* tetragonal NaCe5Te8 in I-4: r²SCAN+rVV10 magnetic moment per formula unit 1.00 μB
* tetragonal BaCrP in P4/nmm: r²SCAN+rVV10 magnetic moment per formula unit 0.00 μB